According to HSE06+BSE, SrB₂PtO₆ (R-3, #148) has a first bright exciton energy EX of 3.619 eV.

At the PBEsol level, Mg₆In₂N (Fm-3m, #225) (remark: without LO-TO splitting) shows a top zone-centre optical mode of 428 cm^-1.

According to r2SCAN, Cs₂Co₃S₄ (P6₃/mmc, #194) has an E above hull of 26 meV per atom, an E_coh of 3.87 eV atom⁻¹ and a theoretical density of 4.25 g/cc.

According to r2SCAN+rVV10 with HSE06 band edges, 1L-MoTeSe/1L-SnS₂ (remark: this method failed a lab check: barrier for holes) has a valence band discontinuity ΔEv (positive if higher in SnS₂) of -1.592 eV.

According to r2SCAN, Ti5Bi2 (C2/m) has a bismuth electric field gradient (Vzz) of -9.24 ×10²¹ V/m², a Bi-site field-gradient asymmetry parameter of 0.47, a Bi quadrupolar coupling constant CQ (absolute value) of 94.2 MHz and a highest NQR transition frequency for Bi of 15.4 MHz.

According to HSE06 + SOC, p-type carriers in Sc₄OsCl₄ (C2/c, #15) has a thermoelectric power at 600 K and a carrier density of 1e+18 cm⁻³ of 732 μV K⁻¹, a thermoelectric power at 600 K and a carrier density of 1e+19 cm⁻³ of 534 μV K⁻¹, a thermoelectric power at 600 K and a carrier density of 1e+20 cm⁻³ of 335 μV K⁻¹ and a thermoelectric power at 600 K and a carrier density of 1e+21 cm⁻³ of 136 μV K⁻¹.

At the r2SCAN level, rhombohedral Ni₃Se₂(10-11) (top layer NiSe, then Ni) shows an outward relaxation of surface Ni atoms relative to the slab center of -0.17 Å and an outward relaxation of surface Se atoms relative to the slab center of 0.08 Å.

According to r2SCAN+U+rVV10, O3-CoO₂ has an E_exf of 22.5 meV/Å².

In experiments on TiSi (Pnma), the formation enthalpy is -39.2 kcal/mol (orthorhombic). At the r2SCAN level, FeB-type TiSi (Pnma) shows a ΔEf of -0.80 eV atom⁻¹.

According to r2SCAN+U, BaSrMn₂O₅ (P4/mmm, #123) has a ∂Eg/∂p of 6.5 meV/GPa, a theoretical V(dE_g/dV) of -0.82 eV, a volume scaling exponent of the magnetic moment of 0.31 and a K of 127 GPa.

At the rVV10 level, Mg₂PbSiP₄ (I-4, #82) shows a CBM effective mass of 0.36 m₀.

According to r2SCAN, β-Ge₃N₄ (P6₃/m, #176) (shear strain of +3.6% between the [1-100] and [11-20] directions) (remark: doubtful: two programs disagree under PBEsol) has a hole effective mass (harmonic mean over directions) of 6.773 m₀.

At the HSE06 level, MnPaAsO₆ (P-31c, #163) shows a theoretical min. direct gap of 4.07 eV and a theoretical energy gap including spin-orbit interaction of 3.99 eV.

According to PBEsol, Mg₂Zn₂STeSe₂ (Pmm2, #25) has a compression modulus of 53 GPa.

At the r2SCAN level, Pd₄Cu₅ (Immm, #71) shows an ωp of 6.00 eV, an rms electron group velocity at EF of 7.22 ×10⁵ m/s, a product of resistivity and mean free path of 10.4 ×10⁻¹⁶ Ω m², a lowest Drude plasma frequency of 5.55 eV, a maximum plasma frequency of 6.48 eV and a ρλ product along the best axis of 8.46 ×10⁻¹⁶ Ω m².

At the r2SCAN+rVV10 level, Cd5Se4S (P3m1) (at 300 K) shows a frequency at 50% cumulative lattice thermal conductivity of 30 cm^-1 and a frequency at 90% cumulative lattice thermal conductivity of 73 cm^-1.

According to r2SCAN+rVV10 with HSE06 band edges, Cr on In's site in Ba3In2P4 (C2/c) has a zero-phonon line (ZPL) for hole capture at q = -1 of 0.96 eV, a reorganization energy for hole capture by the q = -1 defect of 0.34 eV, a mean phonon energy of the q → q + 1 hole-capture transition with q = -1 of 26 meV, a lower bound on the electron–phonon coupling strength (Huang–Rhys S) for hole capture at defect charge -1 of 13.1, a classical NMP hole-capture barrier (initial charge state -1) of 0.28 eV and a photoluminescence peak energy for radiative recombination of a valence-band hole with the defect in charge state -1 of 0.62 eV.

According to HSE06, K₂TaCl₄F₂ (C2/m, #12) has a largest sphere-integrated Ta moment magnitude of 0.34 μB.

At the r2SCAN+rVV10 with HSE06 band edges level, a C_O center in α-PtO₂ (P6₃mc, #186) (on the 2b lattice site, (x, y, z) = (1/3, 2/3, 0.39)) (remark: further charges may be stable) shows a zero-phonon line (ZPL) for hole capture at q = -1 of 2.21 eV, a reorganization energy for hole capture by the q = -1 defect of 0.32 eV, a mean phonon energy of the q → q + 1 hole-capture transition with q = -1 of 69 meV, a lower bound on the electron–phonon coupling strength (Huang–Rhys S) for hole capture at defect charge -1 of 4.7, a classical NMP hole-capture barrier (initial charge state -1) of 2.74 eV and a photoluminescence peak energy for radiative recombination of a valence-band hole with the defect in charge state -1 of 1.89 eV.

According to r2SCAN, Hf2Ni3Cu4 (C2/m) has a theoretical energy gap including spin-orbit interaction of 0.00 eV.

According to r2SCAN+rVV10, Mn₃CoP₃ (Cmc2₁, #36) has a theoretical density of 5.70 g/cc, an energy above the convex hull of competing phases of 150 meV per atom, an E_coh of 4.19 eV atom⁻¹ and a total DOS at the Fermi energy of 0.29 per eV per atom.

According to r2SCAN and r2SCAN+rVV10, MgSb₂S₄ (C2/m, #12) has a high-frequency dielectric constant ε∞ of 6.54, a phonon contribution to the static permittivity of 10.8, an index of refraction (n) of 2.56, a birefringence of 0.656, a reflectance R (hν < Eg) of 0.192 and a clamped-ion polarisability of 28.0 Å³ per formula unit.

According to r2SCAN+rVV10 with HSE06 band edges, an AgInSe₂(101) [I-42d]/CuBSe₂(101) [I-42d] stack has a valence band discontinuity ΔEv (positive if higher in AgInSe₂) of -0.287 eV and a conduction band discontinuity ΔEc (positive if higher in AgInSe₂) of -1.75 eV.

At the HSE06 level, Co₂N (Pnnm, #58) (+2.4% isotropic strain within the (001) plane) shows a DOS near EF (about ±0.2 eV) of 0.413 states/eV per atom, an energy relative to the unstrained structure of 12.78 meV per atom and an avg. in-plane stress (+ = tension) of 9.463 GPa.

At the r2SCAN+U level, SrCoO₂F (Imm2, #44) shows a theoretical density of 5.17 g/cc and an energy above the convex hull of competing phases of 37 meV per atom.

According to DD-RSH-CAM, Se vacancy in RuSe2 (Pa-3) has a (+/2+) charge transition level above the VBM of 0.37 eV, a (+/2+) charge transition level below the CBM of 0.82 eV, a (0/+) charge transition level above the VBM of 0.60 eV and a (0/+) charge transition level below the CBM of 0.60 eV.

According to r2SCAN+U+rVV10, β-TiCl₃ (P6₃/mcm, #193) has a Cl quadrupolar coupling constant CQ (absolute value) of 13.8 MHz and a highest NQR transition frequency for Cl of 6.96 MHz.

At the r2SCAN level, Hf₃Sn₂O₈(100) (Pc, #7) shows a specific surface energy of 0.08 J/m^2.

At the r2SCAN level, TbCo₄B₄ (P4₂/nmc, #137) shows an average Bader charge of Tb of 1.66 e, an average Bader charge of Co of 0.02 e and an average Bader charge of B of -0.43 e.

At the r2SCAN level, SrCuMgF₆ (P-31c, #163) (remark: has imaginary modes; without LO-TO splitting) shows a top zone-centre optical mode of 539 cm^-1.

According to PBEsol+D3(BJ), SrMgAgSn₂ (I-4m2, #119) has a ΔEf of -0.50 eV atom⁻¹.

At the r2SCAN level, BaGa₄O₇ (Pmn2₁, #31) shows a dimensionless Fröhlich coupling strength for electrons of 2.76, a stabilisation energy of the electron polaron of 111 meV, a polaron-renormalized electron effective mass of 0.62 m₀ and an effective longitudinal optical phonon frequency of 39 meV.